In4AuMg5 (#123) was studied in DFT (r2SCAN), where its intraband plasma frequency equals 8.53 eV, its Fermi-surface rms average of vF equals 12.8 ×10⁵ m/s, its product of electrical resistivity ρ and carrier mean free path λ equals 9.17 ×10⁻¹⁶ Ω m², its min. plasma freq. equals 7.33 eV, its ωp,max equals 9.07 eV and its electrical resistivity times electron mean free path (ρ·λ) for transport along the best axis equals 8.29 ×10⁻¹⁶ Ω m².
Rh3ZrSc2 (#123) was studied in DFT (r2SCAN), where its intraband plasma frequency equals 4.86 eV, its Fermi-surface rms average of vF equals 4.96 ×10⁵ m/s, its product of electrical resistivity ρ and carrier mean free path λ equals 11.2 ×10⁻¹⁶ Ω m², its min. plasma freq. equals 4.63 eV, its ωp,max equals 5.28 eV and its electrical resistivity times electron mean free path (ρ·λ) for transport along the best axis equals 10.2 ×10⁻¹⁶ Ω m².
Within DFT (r2SCAN), FeCr (#129) is found to have an intraband plasma frequency of 3.67 eV, a Fermi-surface rms average of vF of 3.25 ×10⁵ m/s, a product of electrical resistivity ρ and carrier mean free path λ of 12.7 ×10⁻¹⁶ Ω m², a min. plasma freq. of 2.84 eV, an ωp,max of 4.01 eV and an electrical resistivity times electron mean free path (ρ·λ) for transport along the best axis of 11.0 ×10⁻¹⁶ Ω m².
Zr3Rh5 (Cmmm) was studied in DFT (r2SCAN), where its intraband plasma frequency equals 3.32 eV, its Fermi-surface rms average of vF equals 4.24 ×10⁵ m/s, its product of electrical resistivity ρ and carrier mean free path λ equals 20.4 ×10⁻¹⁶ Ω m², its min. plasma freq. equals 2.93 eV, its ωp,max equals 3.57 eV and its electrical resistivity times electron mean free path (ρ·λ) for transport along the best axis equals 18.5 ×10⁻¹⁶ Ω m².
Within DFT (r2SCAN), ZnPdRhMn (#216) is found to have an intraband plasma frequency of 4.04 eV, a Fermi-surface rms average of vF of 5.72 ×10⁵ m/s and a product of electrical resistivity ρ and carrier mean free path λ of 18.0 ×10⁻¹⁶ Ω m².
Within DFT (r2SCAN), Pt3Tm (#221) is found to have an intraband plasma frequency of 4.98 eV, a Fermi-surface rms average of vF of 4.56 ×10⁵ m/s and a product of electrical resistivity ρ and carrier mean free path λ of 10.5 ×10⁻¹⁶ Ω m².
IrRhBa2 (#160) was studied in r²SCAN+rVV10, where its intraband plasma frequency equals 2.67 eV, its Fermi-surface rms average of vF equals 3.57 ×10⁵ m/s, its product of electrical resistivity ρ and carrier mean free path λ equals 28.0 ×10⁻¹⁶ Ω m², its min. plasma freq. equals 1.43 eV, its ωp,max equals 3.11 eV and its electrical resistivity times electron mean free path (ρ·λ) for transport along the best axis equals 20.0 ×10⁻¹⁶ Ω m².
Ga3Pd4MgBa2 (#115) was studied in DFT (r2SCAN), where its intraband plasma frequency equals 4.52 eV, its Fermi-surface rms average of vF equals 5.96 ×10⁵ m/s, its product of electrical resistivity ρ and carrier mean free path λ equals 14.9 ×10⁻¹⁶ Ω m², its min. plasma freq. equals 3.87 eV, its ωp,max equals 4.81 eV and its electrical resistivity times electron mean free path (ρ·λ) for transport along the best axis equals 12.8 ×10⁻¹⁶ Ω m².
TiRh5Zn2 (I4/mmm) was studied in DFT (r2SCAN), where its intraband plasma frequency equals 4.01 eV, its Fermi-surface rms average of vF equals 4.29 ×10⁵ m/s, its product of electrical resistivity ρ and carrier mean free path λ equals 14.1 ×10⁻¹⁶ Ω m², its min. plasma freq. equals 3.54 eV, its ωp,max equals 4.23 eV and its electrical resistivity times electron mean free path (ρ·λ) for transport along the best axis equals 13.2 ×10⁻¹⁶ Ω m².
GaCoV2 (#123) was studied in DFT (r2SCAN), where its intraband plasma frequency equals 3.95 eV, its Fermi-surface rms average of vF equals 2.99 ×10⁵ m/s, its product of electrical resistivity ρ and carrier mean free path λ equals 10.6 ×10⁻¹⁶ Ω m², its min. plasma freq. equals 3.83 eV, its ωp,max equals 4.01 eV and its electrical resistivity times electron mean free path (ρ·λ) for transport along the best axis equals 9.81 ×10⁻¹⁶ Ω m².
Al4AgCu3Y2 (#115) was studied in DFT (r2SCAN), where its intraband plasma frequency equals 5.69 eV, its Fermi-surface rms average of vF equals 7.00 ×10⁵ m/s, its product of electrical resistivity ρ and carrier mean free path λ equals 11.1 ×10⁻¹⁶ Ω m², its min. plasma freq. equals 5.04 eV, its ωp,max equals 5.99 eV and its electrical resistivity times electron mean free path (ρ·λ) for transport along the best axis equals 9.83 ×10⁻¹⁶ Ω m².
Within DFT (r2SCAN), Ag3Ca6N (#14) is found to have an intraband plasma frequency of 1.70 eV, a Fermi-surface rms average of vF of 2.57 ×10⁵ m/s, a product of electrical resistivity ρ and carrier mean free path λ of 47.4 ×10⁻¹⁶ Ω m², a min. plasma freq. of 1.45 eV, an ωp,max of 1.91 eV and an electrical resistivity times electron mean free path (ρ·λ) for transport along the best axis of 41.6 ×10⁻¹⁶ Ω m².
Ga3RuY2 (#166) was studied in DFT (r2SCAN), where its intraband plasma frequency equals 3.93 eV, its Fermi-surface rms average of vF equals 4.26 ×10⁵ m/s, its product of electrical resistivity ρ and carrier mean free path λ equals 14.5 ×10⁻¹⁶ Ω m², its min. plasma freq. equals 3.54 eV, its ωp,max equals 4.12 eV and its electrical resistivity times electron mean free path (ρ·λ) for transport along the best axis equals 13.7 ×10⁻¹⁶ Ω m².
Sc4C2TeSe (P-6m2) was studied in DFT (r2SCAN), where its intraband plasma frequency equals 2.67 eV, its Fermi-surface rms average of vF equals 4.99 ×10⁵ m/s, its product of electrical resistivity ρ and carrier mean free path λ equals 37.6 ×10⁻¹⁶ Ω m², its min. plasma freq. equals 0.46 eV, its ωp,max equals 3.26 eV and its electrical resistivity times electron mean free path (ρ·λ) for transport along the best axis equals 25.7 ×10⁻¹⁶ Ω m².
Ca2S (#166) was studied in r²SCAN+rVV10, where its intraband plasma frequency equals 1.98 eV, its Fermi-surface rms average of vF equals 3.52 ×10⁵ m/s, its product of electrical resistivity ρ and carrier mean free path λ equals 47.4 ×10⁻¹⁶ Ω m², its min. plasma freq. equals 1.07 eV, its ωp,max equals 2.30 eV and its electrical resistivity times electron mean free path (ρ·λ) for transport along the best axis equals 35.0 ×10⁻¹⁶ Ω m².
Within DFT (r2SCAN), Ag2PdRhBa8 (#10) is found to have an intraband plasma frequency of 1.74 eV, a Fermi-surface rms average of vF of 3.45 ×10⁵ m/s, a product of electrical resistivity ρ and carrier mean free path λ of 58.8 ×10⁻¹⁶ Ω m², a min. plasma freq. of 1.64 eV, an ωp,max of 1.85 eV and an electrical resistivity times electron mean free path (ρ·λ) for transport along the best axis of 51.3 ×10⁻¹⁶ Ω m².
Within DFT (r2SCAN), Ca3Ga2Si2 (C2/m) is found to have an intraband plasma frequency of 3.00 eV, a Fermi-surface rms average of vF of 4.90 ×10⁵ m/s, a product of electrical resistivity ρ and carrier mean free path λ of 28.1 ×10⁻¹⁶ Ω m², a min. plasma freq. of 2.07 eV, an ωp,max of 4.03 eV and an electrical resistivity times electron mean free path (ρ·λ) for transport along the best axis of 17.1 ×10⁻¹⁶ Ω m².
Within DFT (r2SCAN), SnAuLa (#186) is found to have an intraband plasma frequency of 0.88 eV, a Fermi-surface rms average of vF of 2.73 ×10⁵ m/s, a product of electrical resistivity ρ and carrier mean free path λ of 271 ×10⁻¹⁶ Ω m², a min. plasma freq. of 0.57 eV, an ωp,max of 1.00 eV and an electrical resistivity times electron mean free path (ρ·λ) for transport along the best axis of 229 ×10⁻¹⁶ Ω m².
Within DFT (r2SCAN), NbTiMg (#67) is found to have an intraband plasma frequency of 3.12 eV, a Fermi-surface rms average of vF of 2.86 ×10⁵ m/s, a product of electrical resistivity ρ and carrier mean free path λ of 15.7 ×10⁻¹⁶ Ω m², a min. plasma freq. of 1.96 eV, an ωp,max of 3.60 eV and an electrical resistivity times electron mean free path (ρ·λ) for transport along the best axis of 12.1 ×10⁻¹⁶ Ω m².
ordered Ta0.25Nb0.75Te2 (#187) was studied in r²SCAN+rVV10, where its intraband plasma frequency equals 1.67 eV, its Fermi-surface rms average of vF equals 2.53 ×10⁵ m/s, its product of electrical resistivity ρ and carrier mean free path λ equals 47.6 ×10⁻¹⁶ Ω m², its min. plasma freq. equals 0.38 eV, its ωp,max equals 2.03 eV and its electrical resistivity times electron mean free path (ρ·λ) for transport along the best axis equals 32.4 ×10⁻¹⁶ Ω m².
Within r²SCAN+rVV10, Y6Bi2Sb3Te (C2/m) is found to have an intraband plasma frequency of 3.01 eV, a Fermi-surface rms average of vF of 7.28 ×10⁵ m/s, a product of electrical resistivity ρ and carrier mean free path λ of 40.0 ×10⁻¹⁶ Ω m², a min. plasma freq. of 2.86 eV, an ωp,max of 3.11 eV and an electrical resistivity times electron mean free path (ρ·λ) for transport along the best axis of 37.3 ×10⁻¹⁶ Ω m².
Within DFT (r2SCAN), Al2Pd3Mg2 (#166) is found to have an intraband plasma frequency of 5.61 eV, a Fermi-surface rms average of vF of 8.64 ×10⁵ m/s, a product of electrical resistivity ρ and carrier mean free path λ of 13.9 ×10⁻¹⁶ Ω m², a min. plasma freq. of 4.89 eV, an ωp,max of 5.94 eV and an electrical resistivity times electron mean free path (ρ·λ) for transport along the best axis of 12.8 ×10⁻¹⁶ Ω m².
La2NiBeI (P-6m2) was studied in r²SCAN+rVV10, where its intraband plasma frequency equals 2.48 eV, its Fermi-surface rms average of vF equals 3.47 ×10⁵ m/s, its product of electrical resistivity ρ and carrier mean free path λ equals 29.5 ×10⁻¹⁶ Ω m², its min. plasma freq. equals 0.50 eV, its ωp,max equals 3.02 eV and its electrical resistivity times electron mean free path (ρ·λ) for transport along the best axis equals 20.0 ×10⁻¹⁶ Ω m².
Within DFT (r2SCAN), Ir5Ru2Cr (#42) is found to have an intraband plasma frequency of 4.98 eV, a Fermi-surface rms average of vF of 3.75 ×10⁵ m/s, a product of electrical resistivity ρ and carrier mean free path λ of 8.19 ×10⁻¹⁶ Ω m², a min. plasma freq. of 4.52 eV, an ωp,max of 5.20 eV and an electrical resistivity times electron mean free path (ρ·λ) for transport along the best axis of 8.09 ×10⁻¹⁶ Ω m².
Cu2Ag5 (C2/m) was studied in DFT (r2SCAN), where its intraband plasma frequency equals 8.28 eV, its Fermi-surface rms average of vF equals 12.3 ×10⁵ m/s, its product of electrical resistivity ρ and carrier mean free path λ equals 9.14 ×10⁻¹⁶ Ω m², its min. plasma freq. equals 8.18 eV, its ωp,max equals 8.47 eV and its electrical resistivity times electron mean free path (ρ·λ) for transport along the best axis equals 8.87 ×10⁻¹⁶ Ω m².
Al8ScCa3 (#156) was studied in DFT (r2SCAN), where its intraband plasma frequency equals 4.18 eV, its Fermi-surface rms average of vF equals 5.26 ×10⁵ m/s, its product of electrical resistivity ρ and carrier mean free path λ equals 16.0 ×10⁻¹⁶ Ω m², its min. plasma freq. equals 4.09 eV, its ωp,max equals 4.37 eV and its electrical resistivity times electron mean free path (ρ·λ) for transport along the best axis equals 14.6 ×10⁻¹⁶ Ω m².
Within DFT (r2SCAN), Ag5LaSr4 (#123) is found to have an intraband plasma frequency of 4.12 eV, a Fermi-surface rms average of vF of 4.67 ×10⁵ m/s, a product of electrical resistivity ρ and carrier mean free path λ of 14.6 ×10⁻¹⁶ Ω m², a min. plasma freq. of 3.77 eV, an ωp,max of 4.28 eV and an electrical resistivity times electron mean free path (ρ·λ) for transport along the best axis of 13.3 ×10⁻¹⁶ Ω m².
Within DFT (r2SCAN), AgCu4Pd7 (#12) is found to have an intraband plasma frequency of 4.18 eV, a Fermi-surface rms average of vF of 3.68 ×10⁵ m/s, a product of electrical resistivity ρ and carrier mean free path λ of 13.1 ×10⁻¹⁶ Ω m², a min. plasma freq. of 3.72 eV, an ωp,max of 4.49 eV and an electrical resistivity times electron mean free path (ρ·λ) for transport along the best axis of 11.1 ×10⁻¹⁶ Ω m².
Within DFT (r2SCAN), Ag3Pd2Y3 (#189) is found to have an intraband plasma frequency of 3.83 eV, a Fermi-surface rms average of vF of 4.21 ×10⁵ m/s, a product of electrical resistivity ρ and carrier mean free path λ of 15.7 ×10⁻¹⁶ Ω m², a min. plasma freq. of 3.57 eV, an ωp,max of 3.95 eV and an electrical resistivity times electron mean free path (ρ·λ) for transport along the best axis of 15.3 ×10⁻¹⁶ Ω m².
GaAuRhBa2 (#129) was studied in DFT (r2SCAN), where its intraband plasma frequency equals 2.27 eV, its Fermi-surface rms average of vF equals 3.65 ×10⁵ m/s, its product of electrical resistivity ρ and carrier mean free path λ equals 37.2 ×10⁻¹⁶ Ω m², its min. plasma freq. equals 1.15 eV, its ωp,max equals 2.66 eV and its electrical resistivity times electron mean free path (ρ·λ) for transport along the best axis equals 28.1 ×10⁻¹⁶ Ω m².
SrNi2GeP (I4mm) was studied in DFT (r2SCAN), where its intraband plasma frequency equals 4.82 eV, its Fermi-surface rms average of vF equals 5.14 ×10⁵ m/s, its product of electrical resistivity ρ and carrier mean free path λ equals 11.4 ×10⁻¹⁶ Ω m², its min. plasma freq. equals 4.70 eV, its ωp,max equals 4.88 eV and its electrical resistivity times electron mean free path (ρ·λ) for transport along the best axis equals 10.2 ×10⁻¹⁶ Ω m².
Within DFT (r2SCAN), Ni5Co4 (#139) is found to have an intraband plasma frequency of 6.61 eV, a Fermi-surface rms average of vF of 4.35 ×10⁵ m/s, a product of electrical resistivity ρ and carrier mean free path λ of 7.36 ×10⁻¹⁶ Ω m², a min. plasma freq. of 6.58 eV, an ωp,max of 6.62 eV and an electrical resistivity times electron mean free path (ρ·λ) for transport along the best axis of 7.02 ×10⁻¹⁶ Ω m².